Computed values

* PtAu2F6 in P2_1/c: r²SCAN electronic band gap at the r2SCAN level without SOC 0.69 eV
* SrTi4(PO4)6 in R-3: r²SCAN electronic band gap at the r2SCAN level without SOC 3.37 eV
* NpO3F2 in C2/m: r²SCAN electronic band gap at the r2SCAN level without SOC 0.90 eV
* CuGa5Te8 in P-42m: r²SCAN electronic band gap at the r2SCAN level without SOC 0.57 eV